Compound, Space group, Functional, Result
Cu4SrP2, "R-3m, No. 166", r²SCAN+rVV10, conventional cell volume (hexagonal axes) 324.0 Å³; number of formula units Z 3
YPt8P2, C2/m, r²SCAN, conventional cell volume 356.6 Å³; number of atoms in the cell 22; volume per atom 16.21 Å³